First-principles data

Crystal	Symmetry	System	Method	Remark	Result
Cs$_{2}$RbAsF$_{6}$	No. 225	-	PBEsol	-	median energy of the optical transitions 11.05 eV
ordered Mg$_{2}$Zn$_{0.5}$Hg$_{0.5}$As$_{2}$	No. 156	-	PBEsol	-	median energy of the optical transitions 2.833 eV
NaLi2AcP2	P-3m1	-1.6% uniaxial strain along [0001]	r2SCAN	-	median energy of the optical transitions 4.380 eV; energy relative to the unstrained cell 1.680 meV/atom; uniaxial stress, positive in tension -1.678 GPa
RhSnTe	P21/c	-	PBEsol	-	median energy of the optical transitions 1.988 eV
Cs$_{5}$AuO$_{2}$Te	No. 123	+1.5% uniaxial strain along [001], other dimensions held	revTPSS	-	median energy of the optical transitions 5.669 eV
RbNa$_{2}$OCl	No. 127	-	r2SCAN	-	median energy of the optical transitions 8.655 eV
Bi$_{2}$O$_{2}$Se (bismuth oxyselenide)	No. 139	-	r2SCAN	-	median energy of the optical transitions 4.197 eV
SrCa$_{2}$MoN$_{4}$	No. 31	-	PBEsol	-	median energy of the optical transitions 5.645 eV
ordered Sr$_{0.5}$Ca$_{0.5}$ZnCl$_{4}$	No. 82	-	r2SCAN	-	median energy of the optical transitions 9.925 eV
SrGeO3	Pm-3m	-	PBEsol	-	median energy of the optical transitions 8.775 eV
Mg$_{2}$PbZnTe$_{4}$	No. 6	+1.5% uniaxial strain along [100]	r2SCAN	-	median energy of the optical transitions 4.380 eV; energy relative to the unstrained cell 0.714 meV/atom; uniaxial stress, positive in tension 0.463 GPa
Fr$_{3}$NaBrCl$_{3}$	No. 38	-	r2SCAN	-	median energy of the optical transitions 10.61 eV
Ba$_{3}$In$_{2}$O$_{6}$	No. 139	-2.4% biaxial strain in the (001) plane	r2SCAN	-	median energy of the optical transitions 8.477 eV; energy relative to the unstrained cell 14.77 meV/atom; mean in-plane stress, positive in tension -5.631 GPa
K$_{2}$TiTeO$_{6}$	No. 225	-	PBEsol	doubtful: two programs disagree under PBEsol	median energy of the optical transitions 5.575 eV
LuGaO3	R-3c	-	PBEsol	-	median energy of the optical transitions 8.640 eV
skippenite (Bi$_{2}$Se$_{2}$Te)	No. 166	+3.6% uniaxial strain along [0001]	LDA	-	median energy of the optical transitions 2.237 eV; hole mass (harmonic mean over directions) 0.725 m_e
KO (potassium peroxide)	No. 64	-	rSCAN	-	median energy of the optical transitions 10.02 eV